Calculated properties

KTlInTiCl6 (R3) by MACE-MPA-0 (machine-learned potential) => cell volume (hexagonal axes, 30 atoms) 929.3 Å³, volume per atom 30.98 Å³
Ge2Y (I4/mmm, tetragonal) by DFT (r2SCAN) => volume of the unit cell 139.6 Å³, number of formula units Z 2
TiW15Rh48 (Fmm2) by DFT (r2SCAN) => unit cell volume (256 atoms) 3592 Å³, volume per atom 14.03 Å³
LiMnOS (P3m1, trigonal) by DFT-PBEsol => unit-cell volume (Z = 1) 44.11 Å³
Se2F (C2/m) by rev-vdW-DF2 => unit-cell volume (12 atoms) 237.7 Å³
NaO6ScSe2 (Pnma, orthorhombic) by DFT-PBE => unit cell volume 604.0 Å³, number of atoms in the cell 40
fluorite-type niobium dihydride (Fm-3m, cubic) by DFT-PBEsol => conventional cell volume (12 atoms) 92.02 Å³
zinc-blende BeS (F-43m) by RPBE => cell volume (Z = 4) 119.7 Å³, volume per atom 14.96 Å³